Computed values

r²SCAN+rVV10 run on ZrN(100) [Fm-3m] grown on MgAu(100) [Pm-3m] finished: work of separation per unit area = 2.18 J/m2, shortest nearest-neighbor distance across the interface = 2.16 Å, ΔΦ (ZrN relative to MgAu) = -1.33 eV